DFT results

* triclinic CuAgAs2O4 (#1): DFT (PBEsol) cell volume V (8 atoms) 123.5 Å³, volume per atom 15.44 Å³
* SrCuBiF (P4/nmm): r2SCAN meta-GGA volume of the conventional unit cell (Z = 2) 173.6 Å³
* orthorhombic Ca9B2C4Cl8 (#63): r2SCAN meta-GGA unit cell volume (92 atoms) 1885 Å³, volume per atom 20.49 Å³
* KS (P63/mmc): DFT (PBEsol) unit cell volume 233.4 Å³, number of atoms in the cell 8, volume per atom 29.18 Å³
* antifluorite Mg2Sn (Fm-3m): RPBE volume of the conventional unit cell 326.4 Å³, number of atoms in the cell 12
* triclinic CsRb3Hg4 (#1): PET-MAD-S 1.6 (machine-learned potential) unit cell volume (8 atoms) 342.2 Å³
* orthorhombic (NO)(BF4) (#62): r2SCAN+rVV10 unit cell volume 314.4 Å³, number of atoms in the cell 28, volume per atom 11.23 Å³
* YAl4N5 (Immm): DFT (PBE) cell volume V 198.3 Å³, number of formula units Z 2
* monoclinic Ba3Sr3Mg2 (#12): DFT (PBEsol) conventional cell volume 745.3 Å³, number of atoms in the cell 16
* MnP-type CrAs: vdW-DF2 unit-cell volume 144.3 Å³, number of atoms in the cell 8
* TaNb2S3Se3 (P3m1): r2SCAN+D3(BJ) cell volume 185.5 Å³, number of formula units Z 1
* La3Ir4Si4 (Immm): r2SCAN meta-GGA unit cell volume 431.2 Å³, number of formula units Z 2
* orthorhombic TiVW2N4 (#25): r2SCAN meta-GGA unit cell volume 77.15 Å³, number of formula units Z 1, volume per atom 9.644 Å³
* Cs2SnI6 double perovskite: r2SCAN meta-GGA conventional cell volume (36 atoms) 1662 Å³, volume per atom 46.18 Å³
* tetragonal Ti3CuZn2 (#99): DFT-LDA unit cell volume (6 atoms) 84.63 Å³
* tetragonal KAuS2 (#127): optB88-vdW unit cell volume 196.1 Å³, number of atoms in the cell 8
* tetragonal SnCuO2 (#99): rVV10 unit cell volume (4 atoms) 64.57 Å³, volume per atom 16.14 Å³
* monoclinic CeZr3C2N2 (#11): DFT (PBEsol) unit cell volume 210.4 Å³, number of atoms in the cell 16
* cubic ZnO2 (#225): r2SCAN meta-GGA unit cell volume 116.9 Å³, number of formula units Z 4, volume per atom 9.745 Å³
* tetragonal LaBiO2Se (#107): DFT (PBEsol) unit-cell volume (10 atoms) 189.3 Å³
* hexagonal Ti6CoGa2 (#189): DFT (PBEsol) volume of the unit cell (Z = 1) 138.7 Å³, volume per atom 15.41 Å³
* triclinic Li4Fe2SiO7 (#2): r2SCAN+U unit-cell volume (Z = 1) 117.6 Å³
* rhombohedral AgCoCl3 (#167): r2SCAN meta-GGA conventional cell volume (hexagonal axes, Z = 6) 609.3 Å³
* cubic ZrV2O7 (#205): r2SCAN meta-GGA volume of the unit cell (40 atoms) 708.4 Å³